## Rh2Co4AlGa5 in No. 139
PBEsol+DMFT results
γel: 24.22 mJ/(mol K²)

## ErTi2Ga4 in No. 139, +0.5% biaxial strain in the (001) plane
PBEsol+DMFT results
γel: 15.064 mJ/(mol K²)

## alpha-NbPd3, +1.5% biaxial strain in the (110) plane
PBEsol+DMFT results
γel: 5.560 mJ/(mol K²)

## Y2VO4(AsO4) in No. 119
r²SCAN results
isochoric heat capacity CV at T = 50 K: 30 J/(mol K)
isochoric heat capacity CV at T = 100 K: 96 J/(mol K)
isochoric heat capacity CV at T = 200 K: 178 J/(mol K)
isochoric heat capacity CV at T = 298 K: 220 J/(mol K)
isochoric heat capacity CV at T = 600 K: 271 J/(mol K)
isochoric heat capacity CV at T = 1000 K: 288 J/(mol K)